formula, space group, method, result
Ca3AsIBr2, "P4/mmm, no. 123", rMS-RPBEl, cell volume (Z = 1) 232.8 Å³; volume per atom 33.26 Å³
MgRuPdIn, "F-43m, no. 216", r2SCAN-L, cell volume (Z = 4) 259.6 Å³
Au5Zn5Ga2, P-1, r²SCAN, cell volume 203.3 Å³; number of atoms in the cell 12
Sr2Co2ScN3, "P2/m, no. 10", r²SCAN, cell volume 1166 Å³; number of atoms in the cell 72